DFT results

β-Si3N4 (P6_3/m, #176); DFT (LDA); volume of the unit cell: 143.3 Å³; number of formula units Z: 2
W3TaGeSi7 (P4mm, #99); PET-MAD-S 1.6 (machine-learned potential); volume of the unit cell (12 atoms): 164.9 Å³
LiRuIn2 (Fm-3m); DFT-PBE; volume of the unit cell (Z = 4): 277.4 Å³
K5Ag8TbF32 (P422); hybrid DFT (HSE06); volume of the unit cell: 787.5 Å³; number of atoms in the cell: 46